perturbation theory (r²SCAN) run on Al₄AsBi₃ (No. 215), temperature: 900, bands: hse06, carriers: electrons, doping: 19 finished: electronic permittivity, as AMSET was given it = 13.2
SevenNet-l3i5 (machine-learned potential) run on Ba2RuAlO6 (Fm-3m) (remark: not the ground state) finished: lowest optical phonon at the zone centre (negative if imaginary) = 131.1 cm⁻¹
r²SCAN run on Ge₄La₂NiPd₃ (No. 115) finished: elastic constant (C11) = 178 GPa, elastic constant (C12) = 65.3 GPa, elastic constant (C13) = 105 GPa, elastic constant (C33) = 150 GPa, elastic constant (C44) = 41.9 GPa, elastic constant (C66) = 26.3 GPa
r²SCAN run on Ce₂MgNa₃S₆ (No. 12) finished: nearest neighbours (Mg–S) = 2.70 Å, nearest neighbours (Ce–S) = 2.77 Å, nearest neighbours (Na–S) = 2.90 Å
r²SCAN+U run on B₂O₆UYb (No. 148) finished: quadrupole coupling size (O) = 3.42 MHz, highest NQR line (O) = 0.924 MHz
HSE run on ilmenite-type O₃SiZn(101̄1) slab, O termination above Si, from the bulk band edges finished: surface electron affinity = 3.4 eV
r²SCAN+rVV10 with HSE06 band edges run on BeCd₄Se₅ (No. 82), Se-site F, site 8g at 0.09 0.82 0.78, in the growth that favours it most finished: formation energy with Fermi level in mid gap = 1.60 eV
r²SCAN run on ordered MnS₀.₈Se₀.₂ (No. 8) (remark: not the ground state) finished: volume = 23 Å³ per atom
r²SCAN run on GaGe₂MgSr (No. 119) finished: elastic constant (C11) = 97.9 GPa, elastic constant (C12) = 27.4 GPa, elastic constant (C13) = 37.7 GPa, elastic constant (C33) = 76.5 GPa, elastic constant (C44) = 16.4 GPa, elastic constant (C66) = 29.3 GPa
r²SCAN+rVV10 run on Bi₂LaRb₃Te₆ (No. 12) finished: electrons per atom (filled shells, Rb 4p) = 6.0, band centre from the valence band top (filled shells, Rb 4p) = -10.75 eV, electrons per atom (filled shells, La 5d) = 1.8, electrons per atom (filled shells, La 4f) = 0.2, band centre from the valence band top (filled shells, La 4f) = -0.48 eV, electrons per atom (filled shells, Bi 6s) = 2.0
r²SCAN+rVV10 run on LaRb₃S₆Tm₂ (No. 12) finished: nearest neighbours (Tm–S) = 2.73 Å, nearest neighbours (La–S) = 2.88 Å, nearest neighbours (Rb–S) = 3.24 Å
DD-RSH-CAM run on As₂KMg₂Rb (No. 99) finished: calculated band gap = 2.0 eV
r²SCAN shifted to the HSE06 gap + SOC run on BiInS₂ (No. 160) finished: refractive index at 589 nm (across c) = 4.11, refractive index at 589 nm (along c) = 3.90
r²SCAN+rVV10 run on P-1 Mg2V2O7(010) on Fd-3m C(100) finished: work of separation = 1.07 J/m², shortest distance across = 1.42 Å, interface dipole = -0.547 eV
r²SCAN run on B₂CoHf₂ (No. 127) finished: electrons per atom (filled shells, Hf 5d) = 3.0, band centre from the Fermi level (filled shells, Hf 5d) = -2.77 eV, electrons per atom (filled shells, Co 3d) = 7.7, band centre from the Fermi level (filled shells, Co 3d) = -2.31 eV, electrons per atom (filled shells, B 2p) = 2.6, band centre from the Fermi level (filled shells, B 2p) = -3.13 eV
r²SCAN run on Co₃GeMg₂ (No. 194) finished: states at the Fermi level = 0.66 per eV per atom
r²SCAN run on AlNi₄Si₃Zr₂ (No. 115) (remark: metallic, and in good metals electrons carry most of the heat) finished: bulk over shear modulus = 2.38, longitudinal sound speed = 6.62 km/s, transverse sound speed = 3.43 km/s, mean sound speed = 3.84 km/s, Debye temperature = 477 K, minimum lattice thermal conductivity = 1.3 W/(m K)
GW (G0W0@HSE06) run on Au2BrI (P-421m) finished: calculated band gap = 2.5 eV
r²SCAN run on CuNbPd (No. 187) finished: mean interband ε2 from 800 to 2500 nm = 29
r²SCAN+rVV10 run on Cs₂STeZn (No. 11) finished: mean electron effective mass = 0.30 electron masses
r²SCAN+U run on SrMg2VF8 (Cmmm) finished: energy above hull = 86 meV/atom, density = 3.56 g/cm³
r²SCAN run on In₃MgSn₄ (No. 123) finished: permittivity at 633 nm (ε1) = -38, permittivity at 633 nm (ε2) = 24
GGA-PBEsol run on Rb2CAs2 (C2/m) (remark: without LO-TO splitting) finished: highest zone-center phonon frequency = 1102 cm⁻¹
r²SCAN+rVV10 run on Cs2EuAt4 (I4/mmm) finished: electron mass (in the ab plane) = 0.29 m_e, electron mass (along c) = 0.30 m_e